compound, symmetry, functional, ⟨V_Bader⟩(C) [Å3], ⟨V_Bader⟩(H) [Å3], ⟨V_Bader⟩(O) [Å3], ⟨V_Bader⟩(S) [Å3]
monoclinic C8H14O10S2, P2_1, r2SCAN+rVV10, 7.5, 5.3, 16.4, 5.4